1. C10H11NO2S [P-1, triclinic]: r2SCAN+rVV10 E above hull 191 meV per atom, cohesive energy Ec 4.84 eV atom⁻¹, theoretical density 1.46 g/cm^3
2. RhAt3 [C2/m, monoclinic]: r2SCAN+rVV10 E above hull 0.0 meV per atom, theoretical density 8.65 g/cm^3, E_form (SOC) -0.122 eV atom⁻¹, N(EF) including spin-orbit coupling 0.12 per eV per atom